DFT results

Sm₃CuGeS₇ [P6₃] by r2SCAN shifted to the HSE06 gap (remark: 4f levels left out) => onset of direct absorption at 1 per μm 3.09 eV, calculated onset above band gap 0.43 eV, onset of direct absorption at 10 per μm 3.48 eV, direct absorption at 589 nm 0.00 per μm, efficiency of an ideal solar cell 0.5 μm thick by direct absorption 3.5 %
BiCdO₂Br [I4mm] by r2SCAN, of the electrons alone, at long wavelengths => birefringence 0.147, refractive index 2.296
Sc₄HfN₄ [I4/m] by HSE06 => calculated band gap 0.00 eV
ordered Ba₁.₅Sr₀.₅Ag₂Te₃ [Cm] by PBEsol => lowest optical phonon at the zone centre (negative if imaginary) 30.83 cm⁻¹
InSbS₄ [Imma] by r2SCAN => static permittivity 13.1
ordered Ba₀.₅Sr₀.₅Pb₃ [Fm3̄m] by r2SCAN => net moment 0.00 μB/atom
KBeVTe3 [P21/m] by r2SCAN+rVV10 => electron mass (at 8° from [101]) 2.0 m_e, electron mass (along b) 3.1 m_e, electron mass (at 10° from [10−1]) 4.1 m_e
K₄NaZn₃F₁₂ [Im3̄m] by r2SCAN => unscreened plasma energy of free electrons 1.09 eV, lowest plasmon 0.90 eV, width of clear window above plasmon 2.02 eV, sunlight absorbed by an opaque piece 90 %, daylight through a 10 nm film 97 %, mean interband ε2 from 800 to 2500 nm 0.35
La₃TiSe₆ [Cmc2₁] by HSE06 => calculated band gap 1.59 eV
TaTi2O6 [P-31m], P-31m order with 67% unlike pairs by PBEsol (remark: doubtful) => volume 10.6 Å³/atom
I4/mcm Mo₂B(211) on top of Pm3̄m SrZrO₃(100) by r2SCAN+rVV10 with HSE06 band edges (remark: this method failed a lab check: a barrier's change between two metals on one substrate) => electron barrier 1.47 eV, hole barrier 3.37 eV
WPt₆Cu₅ [Cmmm] by PBEsol => volume 13.6 Å³/atom
ScTi₂P [Cmcm] by r2SCAN => colour CIELAB (L*) 73, colour CIELAB (a*) 5, colour CIELAB (b*) 2, colour CIELAB (C*) 5
MnNi₁₄Ir [Amm2], 193Ir Mössbauer spectrum by r2SCAN => isomer shift against Ir metal (Ir) 1.28 mm/s
Sc2Rh4Ir2B [I4/mmm] by r2SCAN => permittivity at 633 nm (ε1) 1.2, permittivity at 633 nm (ε2) 15
BiTiNbO6 [P1] by r2SCAN (remark: signs depend on the cell's orientation) => second-harmonic coefficient (d33) -0.85 pm/V, second-harmonic coefficient (d23) -0.50 pm/V, second-harmonic coefficient (d12) -0.32 pm/V, second-harmonic coefficient (d13) 0.08 pm/V
K₂MnP₂O₇ [P2₁/c] by r2SCAN+U => field gradient Vzz (Mn) 1.01 ×10²¹ V/m², field gradient's asymmetry (Mn) 0.18, quadrupole coupling size (Mn) 8.03 MHz, highest NQR line (Mn) 2.39 MHz
Cs₄SnPb₃Br₁₂ [I4/m] by PBEsol => volume 38.9 Å³/atom
Ca₃VN₃ [Cmcm], (0 0 1) slab, 7.5 Å film by PBEsol => surface electron affinity 2.89 eV
C12H9ClN4OS [P-1] by r2SCAN+rVV10 => field gradient Vzz (O) -16.6 ×10²¹ V/m², field gradient's asymmetry (O) 0.11, quadrupole coupling size (O) 10.3 MHz, highest NQR line (O) 3.08 MHz, field gradient Vzz (S) -21.5 ×10²¹ V/m², field gradient's asymmetry (S) 0.82
Co2AlSi [Fm-3m] by PBEsol => lowest optical phonon at the zone centre (negative if imaginary) 237.9 cm⁻¹
LiCuO [I4/mmm] by r2SCAN => nearest neighbours (Cu–O) 1.84 Å, nearest neighbours (Li–O) 1.94 Å
MgOs₃B₄ [Cmcm] by r2SCAN => states at the Fermi level per eV per atom of its element (Os 5d) 0.49, states at the Fermi level per eV per atom of its element (B 2p) 0.14
Y₂Mo₄O₁₅ [P2₁/c] by r2SCAN => electronic permittivity by r2SCAN 3.41